Computed values

## Ni4MnSi5Ge [Cm]
MACE-MPA-0 (machine-learned potential) results
cell volume: 304.0 Å³
number of formula units Z: 2
volume per atom: 13.82 Å³

## K3ICl4 [P-3m1]
PBE results
cell volume: 294.3 Å³
number of atoms in the cell: 8